Calculated properties

At the r²SCAN+rVV10 level, fibrous red P (space group P-1, triclinic) (at 300 kelvin) shows a cutoff frequency for 50% of the phonon heat transport in 100 nm grains of 88 cm⁻¹ and a cutoff frequency for 90% of the phonon heat transport in 100 nm grains of 210 cm⁻¹.